First-principles data

PBEsol+DMFT at 600 K with no U on the anions, paramagnetic, at long wavelengths run on Fe2(C2O4)(HPO4)2·4H2O in P21/c finished: zero-frequency electronic refractive index n(0) within DMFT = 1.631